Simulation summary

cobalt tantalum selenide Co$_{20}$TaSe$_{42}$ (R$\bar{3}$, No. 148), scheme: MBD-FI, parts: layers by HSE06+TS (on r2SCAN+rVV10's structures) → exfoliation energy per unit area (HSE06+TS-vdW) 41.4 meV/Å²
InPSeS3 (P1), at 600 K by r2SCAN+rVV10 → median mean free path (MFP) of heat-conducting phonons 23 nm, thermal-conductivity-weighted median phonon group velocity 2.1 km/s, thermal-conductivity-weighted median phonon lifetime 10 ps
C$_{13}$H$_{14}$N$_{2}$O$_{4}$S$_{2}$ (P2$_{1}$, No. 4) by r2SCAN → r2SCAN gap without SOC 4.15 eV
Cr4AlB6 (Cmmm) by r2SCAN → cell volume per atom 8 Å^3/atom
NbGe2 (P6422) by r2SCAN → shear modulus of elasticity 116 GPa, modulus of elasticity in tension 278 GPa, Poisson's ratio ν 0.20, density ρ 8.15 g/cm^3, bulk modulus B 153 GPa, universal elastic anisotropy index 0.09 [experiment: density = 8.2 g/cm³ (CrSi2 type, x-ray density)]
Ge$_{2}$P$_{2}$S$_{6}$ (Pc, No. 7), Se dopant on a S site (Se$_\text{S}$), at (0.2, 0.07, 0.34) on Wyckoff site 2a, growth optimized to form this defect by r2SCAN+rVV10 with HSE06 band edges (remark: further charges may be stable) → defect formation energy at mid-gap 0.06 eV
titanium gallium antimonide Ti$_{2}$GaSb$_{3}$ (P$\bar{4}$m2, No. 115) by PET-OMAD-S (machine-learned potential) → bulk modulus K 97 GPa
intermetallic Sc$_{2}$ZnCdSn$_{2}$ (Amm2, No. 38) by r2SCAN → near-Fermi-level density of states (DOS, window half-width ≈ 0.4 eV) 0.414 states/eV per atom, highest Γ-point phonon frequency of the simulation cell 216.1 cm⁻¹
palladium tin fluoride PdSnF$_{6}$ (R$\bar{3}$, No. 148) by HSE06 → calculated band-gap energy 4.2 eV
ordered In$_{0.75}$Al$_{0.25}$N (Cm, No. 8), hole carriers by HSE06 with spin–orbit coupling → thermopower at 300 K for a doping level of 1e+18 cm⁻³ 515 μV K⁻¹, thermopower at 300 K for a doping level of 1e+19 cm⁻³ 320 μV K⁻¹, thermopower at 300 K for a doping level of 1e+20 cm⁻³ 151 μV K⁻¹, thermopower at 300 K for a doping level of 1e+21 cm⁻³ 89 μV K⁻¹
intermetallic Zr$_{3}$Mn$_{2}$In$_{3}$ (P$\bar{6}$2m, No. 189) by r2SCAN (remark: metallic, and in good metals electrons carry most of the heat) → ratio of bulk modulus to shear modulus 1.76, longitudinal sound velocity 4.66 km/s, v$_{t}$ 2.65 km/s, mean sound speed 2.94 km/s, θ$_{D}$ 321 K, κ$_{ph}$,min 0.74 W/(m·K)
Sc2Tc3Si (P63/mmc) by r2SCAN → net magnetic moment μ 0.0 μB per atom
SiO$_{2}$(001) [P4$_{1}$2$_{1}$2] on cubic SrSe(100) by r2SCAN+rVV10 with HSE06 band edges → valence-band edge of SiO$_{2}$ above that of SrSe -3.47 eV, conduction-band edge of SiO$_{2}$ above that of SrSe 1.14 eV
AlAs0.25Sb0.75/InAs0.9375Sb0.0625 on InAs(110) by HSE06 with spin–orbit coupling → conduction-band edge of InAs$_{0.9375}$Sb$_{0.0625}$ above that of AlAs$_{0.25}$Sb$_{0.75}$ -1.269 eV, valence-band edge of AlAs$_{0.25}$Sb$_{0.75}$ above that of InAs$_{0.9375}$Sb$_{0.0625}$ 0.015 eV, calculated band gap of AlAs$_{0.25}$Sb$_{0.75}$ 1.474 eV, calculated band gap of InAs$_{0.9375}$Sb$_{0.0625}$ 0.221 eV
BaCa$_{2}$SbP (P4mm, No. 99) by r2SCAN+rVV10 → E$_{hull}$ 89 meV/atom, energy of cohesion 3.83 eV/atom, density ρ 3.26 g/cm^3, ΔH$_{f}$ (incl. SOC) -1.230 eV/atom
niobium aluminum telluride Nb$_{6}$AlTe (Pm$\bar{3}$, No. 200) by r2SCAN → real permittivity ε′ at 633 nm 2.1, imaginary part of the dielectric function at 633 nm 27
LuScIn2 (P4/mmm) by PET-MAD-S 1.6 (machine-learned potential) → cell volume per atom 23 Å^3/atom
zinc telluride by r2SCAN → net magnetic moment μ 0.0 μB per atom
Ac$_{4}$N$_{2}$Te$_{2}$S (C2/m, No. 12) by r2SCAN+rVV10 → stiffness coefficient c$_{44}$ 21.0 GPa, stiffness coefficient c$_{55}$ 25.7 GPa, stiffness coefficient c$_{66}$ 38.2 GPa, stiffness coefficient c$_{15}$ -0.4 GPa, stiffness coefficient c$_{25}$ -5.0 GPa, stiffness coefficient c$_{35}$ 2.1 GPa
sodium aluminum arsenide Na$_{3}$AlAs$_{2}$ (Ibam, No. 72) by r2SCAN → electronic part of the relative permittivity (ε$_{el}$) 6.42, ε$_{ionic}$ 8.70, real part of the refractive index 2.53, double refraction 0.247, electronic zero-frequency reflectivity R(0) 0.188, α$_{e}$ 22.2 Å³ per formula unit
LiNpSe2 (R-3m) by r2SCAN → Li–Se nearest-neighbor distance 2.89 Å, Np–Se nearest-neighbor distance 2.94 Å
intermetallic La$_{6}$IrIn$_{3}$ (Pnnm, No. 58) by r2SCAN → La–Ir nearest-neighbor distance 2.78 Å, La–In nearest-neighbor distance 3.13 Å
bismuth copper aluminum sulfide BiCu$_{2}$AlS$_{4}$ (I$\bar{4}$2m, No. 121) by r2SCAN → bulk modulus K 73 GPa
scandium indium neptunium selenide Sc$_{2}$In$_{3}$NpSe$_{6}$ (C2/m, No. 12) by r2SCAN+rVV10 → mean Bader effective charge Q$_{B}$ of Sc 1.77 e, mean Bader effective charge Q$_{B}$ of In 0.64 e, mean Bader effective charge Q$_{B}$ of Np 1.77 e, mean Bader effective charge Q$_{B}$ of Se -1.21 e